{"formula": "La3HgO", "sg": "Imma", "xc": "Ziman's formula (on r2SCAN's electron-phonon coupling, with PBEsol's spin-orbit correction)", "d ln ρe-ph/dT at T = 300 K (r2SCAN, SOC-corrected where applicable) [% per K]": 0.351}